## Sc3IrPd2 (P4/mmm)
r2SCAN results
enthalpy of formation: -0.98 eV/atom

## delta-GeS2
r²SCAN+rVV10 results
elastic stiffness C11: 36.9 GPa
elastic stiffness C12: -3.5 GPa
elastic stiffness C13: 19.1 GPa
elastic stiffness C33: 36.1 GPa
elastic stiffness C44: 22.2 GPa
elastic stiffness C66: 8.8 GPa

## α-SbO2
r2SCAN results
remark: signs depend on the cell's orientation
piezoelectric stress coefficient e15: -0.56 C/m²
piezoelectric stress coefficient e24: 0.21 C/m²
piezoelectric stress coefficient e31: 0.10 C/m²
piezoelectric stress coefficient e32: 0.31 C/m²
piezoelectric stress coefficient e33: 0.21 C/m²

## PdSb3 (Im-3)
r²SCAN+rVV10 results
elastic stiffness C11: 135 GPa
elastic stiffness C12: 52.5 GPa
elastic stiffness C44: 24.4 GPa

## Sc2InSe4 (C2/m)
HSE06 results
computed Eg (direct): 2.10 eV

## LaMgZn2 (P63/mmc)
r2SCAN results
plasma frequency ωp: 3.35 eV
r.m.s. Fermi speed: 5.33 ×10⁵ m/s
resistivity–mean free path product (ρλ): 25.0 ×10⁻¹⁶ Ω m²
smallest intraband plasma frequency: 2.44 eV
highest plasma frequency ωp in any direction: 4.67 eV
resistivity scaling figure of merit ρλ for the best axis: 13.7 ×10⁻¹⁶ Ω m²

## K2SCl6 (Fm-3m), v_Cl (q = 0) defect, calculated in a cell of 36 atoms
LDA results
total magnetization of the cell: 1 Bohr magnetons
max. atomic spin moment ms: 0.505 Bohr magnetons

## LaCu4Au (F-43m)
r2SCAN results
zz component of the La electric-field-gradient tensor in its principal axis system: 0.00 ×10²¹ V/m²
zz component of the Cu electric-field-gradient tensor in its principal axis system: -4.25 ×10²¹ V/m²
Cu-site field-gradient asymmetry parameter: 0.00
modulus of the copper nuclear quadrupole coupling e²Qq/h: 22.6 MHz
highest NQR transition frequency for Cu: 11.3 MHz
zz component of the Au electric-field-gradient tensor in its principal axis system: 0.00 ×10²¹ V/m²

## Li4P2O8·4H2O (P21/c), (10-1) facet
r²SCAN+rVV10 results
remark: perhaps lowered by a distortion
surface energy per unit area: 0.42 J m⁻²

## Zr2OsPdSb2 (I-42d)
r2SCAN results
computed minimum vertical band gap in the presence of SOC: 1.19 eV

## cubic InP(110)/hexagonal Ba4Ta2O9(0001), fit 2
r²SCAN+rVV10 with HSE06 band edges results
band offset VBM(InP) − VBM(Ba4Ta2O9): 2.08 eV
band offset CBM(InP) − CBM(Ba4Ta2O9): -2.13 eV

## HoZrSb (I4/mmm), (101) surface, ending in half a plane of Ho over Zr
r²SCAN+rVV10 results
work function φ: 3.34 eV

## V2Mn3Ga (Cmmm)
r2SCAN results
DOS at EF: 0.40 per eV per atom

## Nb2Fe3Zn (P63/mmc)
r²SCAN+rVV10 results
largest atomic magnetic moment: 2.35 Bohr magnetons
volume magnetization μ0M: 0.00 T
abs(P(EF)): 0.00 %
energy of the lowest non-ferromagnetic order relative to the ferromagnetic state: -53 meV per magnetic atom

## Si3C2 (Cm), (001) in-plane biaxial strain of +1.6%
PET-OMAD-S (machine-learned potential) results
remark: without LO-TO splitting
highest optical phonon frequency at Γ: 971 cm⁻¹

## Hf4Ag3Au (P4mm)
r2SCAN results
DOS at EF: 0.50 per eV per atom

## CaCu2S2 (Pnma)
r2SCAN results
enthalpy of formation: -1.06 eV/atom

## CuPtO2 (Pmna)
r²SCAN and HSE06 results
total (electronic + ionic) dielectric constant: 9.9

## PbNi2Cl6 (P-31m)
TASK results
electron effective mass m*: 2.41 mₑ

## LaTeO4F (C2/m)
r2SCAN results
elastic stiffness C44: 1.0 GPa
elastic stiffness C55: 22.4 GPa
elastic stiffness C66: 5.7 GPa
elastic stiffness C15: 15.5 GPa
elastic stiffness C25: 1.7 GPa
elastic stiffness C35: 9.6 GPa

## In3Ga2P2As3 (R3m)
PBEsol results
frequency of the lowest Γ-point optical mode (negative values denote imaginary frequencies): 34.65 cm⁻¹

## Rb2MnBr4 (I4/mmm)
LDA results
remark: not the ground state
max. atomic spin moment ms: 4.218 Bohr magnetons
magnetocrystalline anisotropy energy (positive for an easy axis): -0.016 meV atom⁻¹
magnetocrystalline anisotropy energy per unit volume (positive values favor an easy axis): -0.081 MJ/m³
orbital magnetic moment of the most magnetic element: 0.016 Bohr magnetons

## Y2Co3Ge (P63/mmc), (10-10) facet, t_film = 13.4 Å
PBEsol results
mean density of states in a window of roughly ±0.2 eV centred on EF: 1.196 states/eV per atom
spin polarization near the Fermi level: -12.75 %
max. atomic spin moment ms: 0.984 Bohr magnetons

## CsIr2Ge2 (I4/mmm), (001) surface
r2SCAN results
work function φ: 1.21 eV